Within PET-OMAD-S (machine-learned potential), monoclinic Zn₄SbPN₆ (Cm) is found to have a formation energy of -0.2 eV per atom.
A (101̄4)-oriented surface of rhombohedral ordered SrSe₀.₅S₀.₅ (R3̄m) was studied in r2SCAN, where its surface ionization energy equals 4.7 eV.
monoclinic HfNi₂Na₃O₆ (C2/m) was studied in r2SCAN+U, where its states at Fermi level with spin-orbit coupling equals 0.17 per eV per atom.
Within v2-sregTM, a (101)-oriented surface of tetragonal Mo₃Nb₂Ta (P4/mmm) (12.1 Å thick film) is found to have a density of states within about 0.2 eV of the Fermi level of 0.887 states/eV per atom.
Within r2SCAN, EuSnSbO6 (P312) is found to have an energy above hull of 28 meV/atom, a cohesive energy of 4.93 eV/atom, a density of 6.66 g/cm³ and a formation energy with spin-orbit coupling of -2.148 eV/atom.
Within r2SCAN+rVV10, triclinic CH₈N₄O₄Te (P1̄) (+2% biaxial (100) strain at constant perpendicular cell length) is found to have a hole mass (harmonic mean over directions) of 2.739 m_e, an energy relative to the unstrained cell of 1.178 meV/atom and a mean in-plane stress, positive in tension of 0.991 GPa.
Within r2SCAN, monoclinic Cu₂Pt₅Pd₄ (C2/m) is found to have a states at Fermi level with spin-orbit coupling of 1.14 per eV per atom.
the GaAs(110) [F4̄3m]/WSe₂(0001) [P6₃/mmc] interface was studied in r2SCAN+rVV10 with HSE06 band edges, where its valence offset (film less substrate) equals -0.07 eV and its conduction offset (film less substrate) equals -0.18 eV.
Within r2SCAN+rVV10, monoclinic C₁₄H₁₆ClNO₂ (P2₁) is found to have an electrons per atom (filled shells, C 2p) of 2.8, a band centre from the valence band top (filled shells, C 2p) of -4.51 eV, an electrons per atom (filled shells, H 1s) of 0.7, a band centre from the valence band top (filled shells, H 1s) of -4.81 eV, an electrons per atom (filled shells, O 2p) of 4.5 and a band centre from the valence band top (filled shells, O 2p) of -2.92 eV.
Within r2SCAN, Ti2Pt2InAl (P-6m2) is found to have a states at Fermi level with spin-orbit coupling of 0.56 per eV per atom.
Within r2SCAN+rVV10, rhombohedral In₃Se₄ (R3̄m) is found to have a formation energy of -0.7 eV per atom.
tetragonal Ga₂SiSe (I4̄2d) was studied in HSE06, where its formation energy equals -0.3 eV per atom.
Within r2SCAN, Na5AgAs2S8 (Pm) (-1.5% uniaxial strain along [010]) is found to have a lattice constant a of 6.855 Å, a lattice constant b of 7.975 Å, a lattice constant c of 7.475 Å, a density of 2.557 g/cm³, a mean distance to the nearest neighbour of 2.361 Å and a shortest distance from Na to its first shell of neighbours of 2.669 Å.
A Ga-on-Cd substitution (Ga_Cd) in rhombohedral SnCr₂CdO₆ (R3) (1/4 substitution) was studied in DSH (remark: doubtful: the moment doesn't fit the electron count, so bands are partly filled on this k-mesh), where its computed widest gap near the Fermi level equals 3.582 eV, its computed gap between filled and empty levels equals 0.000 eV, its net spin moment of the cell equals 24.75 μB and its largest spin moment on one atom equals 3.013 μB.
Y2ScSb2 (P4/mbm) was studied in r2SCAN+rVV10, where its shear modulus equals 47.4 GPa, its Young's modulus equals 117 GPa, its Poisson ratio equals 0.23, its density equals 5.85 g/cm³, its hydrostatic bulk modulus equals 71.5 GPa and its universal anisotropy index equals 0.09.
Within LDA, C11b AlCr₂ (P = 2 GPa) is found to have a computed band gap of 0.0 eV.